Calculated properties

Crystal  Symmetry  System  Theory  Remark  Result  measured
non-crystalline Ge14Sb5S50Te31  -  -  r2SCAN+rVV10  a learned potential made the glass  density 3.931 g/cm³; Young's modulus 16.6 GPa; mean coordination 2.38; mean bond length 2.410 Å; formation energy -0.0837 eV/atom  -
V2Fe6Co  I4/mmm  -  PBEsol  -  phonon-limited resistivity at 300 K along the best direction 18.99 μΩ cm; mean spin polarisation of a current that phonons alone scatter 40 %; size of the mean spin polarisation of a current that phonons alone scatter 40 %; largest spin polarisation along any direction of a current that phonons alone scatter 47 %  -
K1 O6 V1 W1  #9  -  r2SCAN  -  calculated band gap 2.77 eV  -
Nb3 O13 Sb3  #8  -  r2SCAN  -  volume 15.5 Å³/atom  -
Mg6AuIn3  P21/m  -  r2SCAN  -  states at the Fermi level 0.35 per eV per atom  -
In1 Ni2 Ti2  #127  -  r2SCAN  -  density of states within about 0.2 eV of the Fermi level 0.553 states/eV per atom  -
Sc1 Se3  #63  -  r2SCAN+rVV10  -  mean Bader basin volume (Sc) 10.8 Å³; mean Bader basin volume (Se) 24.5 Å³  -
ordered Cd0.25Zn0.75O  #31  v_{Zn} center, 4b lattice site, (x, y, z) = (0.25, 0.34, 0.5), growth limit where this defect forms most easily  r2SCAN with HSE06 band edges  -  formation energy with Fermi level at valence band top (charge +2) 3.63 eV; formation energy with Fermi level at valence band top (charge +1) 4.34 eV; formation energy with Fermi level at valence band top (charge 0) 4.86 eV; formation energy with Fermi level at valence band top (charge -1) 5.15 eV; formation energy with Fermi level at valence band top (charge -2) 6.36 eV  -
NaCl-type RbBr  -  holes  r2SCAN with spin–orbit coupling  -  Seebeck coefficient at 300 K (doping 1e+18 per cm³) 679 μV/K; Seebeck coefficient at 300 K (doping 1e+19 per cm³) 481 μV/K; Seebeck coefficient at 300 K (doping 1e+20 per cm³) 287 μV/K; Seebeck coefficient at 300 K (doping 1e+21 per cm³) 126 μV/K  -
Mn1 O4 W1  #13  -  HSE06  -  calculated least direct gap 3.63 eV; density 7.23 g/cm³; energy above competing phases -82 meV/atom  density = 7.2 g/cm³ (huebnerite, mineral, from specific gravity)
WPtCu  P4/nmm  (100) surface, 6.9 Å film  HSE06  -  work function 4.67 eV  -
Cr2 La2 O3 Se2  #139  -  PBEsol  not the ground state  formation energy -2.06 eV/atom  -
Mn3 S8 Te1(0001) slab  #166  top layer 4 S, then Mn3Te  r2SCAN+rVV10  -  work function 5.55 eV  -
Au3Sn5P6  I-43m  -  r2SCAN+rVV10  -  volume 22.4 Å³/atom  -
Ag1 Ca4 Ga3  #25  -  r2SCAN  -  elastic constant (C44) 31.0 GPa; elastic constant (C55) 21.4 GPa; elastic constant (C66) 35.5 GPa  -
Fe3 O6 Ti1  #1  -  r2SCAN  -  Curie temperature 565 K; mean field temperature 830 K; Curie Weiss temperature -398 K; magnon bandwidth 132 meV; spin wave stiffness 514 meV Å²; exchange stiffness 8.0 pJ/m  -